Calculated properties

r²SCAN+rVV10, against HSE06's band edges run on AgCuIn2Te2Se2 (C2), interstitial H finished: defect's deepest level, from the nearer band edge = 0.08 eV, defect's donor level, below the conduction-band bottom = 0.08 eV, defect's acceptor level, above the valence-band top = 0.70 eV, formation energy of interstitial H⁺ at the valence-band top = 1.12 eV
r²SCAN+rVV10, against HSE06's band edges run on hexagonal BeTe (beryllium telluride) (P63mc), Sb incorporated on the Te sublattice finished: defect's deepest level, from the nearer band edge = 0.57 eV, defect's acceptor level, above the valence-band top = 0.57 eV, defect's classical barrier to capture = 4.26 eV, peak energy of the acceptor's emission = 2.06 eV
r²SCAN+rVV10, against HSE06's band edges run on hexagonal Rb6HgS4 (rubidium mercury sulfide) (P63mc), P incorporated on the S sublattice finished: defect's deepest level, from the nearer band edge = 1.02 eV, defect's donor level, below the conduction-band bottom = 1.53 eV, dopant acceptor level above the valence-band top = 1.65 eV